Calculated properties

We ran PBEsol on tungsten trisulfide (P4/ncc) and found that its cell volume is 385.7 Å³, its number of formula units Z is 4 and its volume per atom is 24.11 Å³.
We ran r2SCAN+rVV10 on WO(Se2O5)(SeO3) (Cc) and found that its volume of the conventional unit cell is 746.2 Å³, its number of atoms in the cell is 52 and its volume per atom is 14.35 Å³.
We ran r2SCAN+SOC on Sn5C4O (Immm) and found that its volume of the conventional unit cell is 277.2 Å³ and its number of atoms in the cell is 20.
We ran r2SCAN+rVV10 on KHg2Cl5 (Cmcm) and found that its conventional cell volume (Z = 4) is 992.3 Å³.
We ran r2SCAN on SrPd2InSn (P4/nmm) and found that its volume of the unit cell (Z = 2) is 233.4 Å³.
We ran r2SCAN on RhNbO4 (Cmcm) and found that its cell volume V (24 atoms) is 266.4 Å³.
We ran optB86b-vdW on K3BrCl2 (Immm) and found that its conventional cell volume is 385.1 Å³ and its number of formula units Z is 2.
We ran MACE-MPA-0 (machine-learned potential) on δ-HAlO2 (Pmn21) and found that its cell volume is 58.35 Å³ and its number of formula units Z is 2.
We ran PBEsol on SnGe (P63mc) and found that its volume of the unit cell is 114.1 Å³ and its number of formula units Z is 2.
When Ga3AlP4 (P3m1) is calculated with PBEsol, the conventional cell volume is 161.5 Å³ and the number of atoms in the cell is 8.
We ran PBE on Cd4HgTe5 (I-4) and found that its conventional cell volume is 738.5 Å³, its number of formula units Z is 2 and its volume per atom is 36.92 Å³.
We ran LDA on cinnabar mercury telluride (remark: doubtful: it relaxed to a cell whose proportions differ from the given one's by over 8%) and found that its volume of the conventional unit cell is 159.6 Å³, its number of atoms in the cell is 6 and its volume per atom is 26.61 Å³.
When hexagonal Ge2Sb2Te5 (P-3m1) is calculated with r2SCAN+rVV10, the unit cell volume (Z = 1) is 272.1 Å³.
We ran PBE on Li2InGaO4 (P-6m2) and found that its unit cell volume is 200.5 Å³, its number of formula units Z is 2 and its volume per atom is 12.53 Å³.
We ran PBE on Mn (Im-3m) (remark: not the ground state) and found that its unit cell volume (2 atoms) is 22.01 Å³.
When SnSiO4 (Pc) is calculated with MACE-MPA-0+D3(BJ) (machine-learned potential), the volume of the conventional unit cell is 206.4 Å³ and the number of formula units Z is 2.
We ran LDA on CrB3 (R-3m) and found that its unit cell volume (hexagonal axes) is 182.5 Å³ and its number of atoms in the cell is 24.
When Ti4CoNi3 (Cm) is calculated with r2SCAN, the volume of the unit cell is 213.3 Å³, the number of formula units Z is 2 and the volume per atom is 13.33 Å³.
When CePtIn2 (Cmcm) is calculated with r2SCAN, the cell volume is 372.6 Å³ and the number of formula units Z is 4.
We ran r2SCAN+rVV10 on beta-diselenium dibromide and found that its unit cell volume is 504.3 Å³ and its number of formula units Z is 4.
When Ba2SrCl6 (Immm) is calculated with r2SCAN+SOC, the volume of the unit cell (18 atoms) is 566.4 Å³.
We ran r2SCAN on Ti2ZrTaGe4Si4 (C222) and found that its unit cell volume (24 atoms) is 374.6 Å³.
When Ta3W13 (Pm-3m) is calculated with r2SCAN, the volume of the unit cell is 259.2 Å³ and the number of atoms in the cell is 16.
When CoVCrO4 (Imma) is calculated with PBE+U, the conventional cell volume (Z = 4) is 308.6 Å³.
We ran r2SCAN on Li2MnP (P4/nmm) and found that its cell volume (8 atoms) is 142.2 Å³ and its volume per atom is 17.78 Å³.
When YInS2 (R3m) is calculated with r2SCAN, the cell volume V (hexagonal axes) is 311.7 Å³ and the number of atoms in the cell is 12.
We ran PBEsol on RuAs4 (P-1) and found that its unit cell volume (Z = 3) is 280.7 Å³.
When CaMg2Rh2 (P4/mbm) is calculated with r2SCAN, the unit-cell volume (10 atoms) is 176.8 Å³.
When PdCu4In (F-43m) is calculated with LDA, the unit cell volume (Z = 4) is 309.8 Å³.
We ran PBEsol on VSiC2 (P3m1) and found that its cell volume V (4 atoms) is 43.50 Å³ and its volume per atom is 10.87 Å³.
When Ti2PtAl3 (P3m1) is calculated with HSE06, the unit cell volume is 97.46 Å³ and the number of atoms in the cell is 6.
When SnHfSiGeO7 (P1) is calculated with PBEsol, the volume of the unit cell (Z = 1) is 144.4 Å³.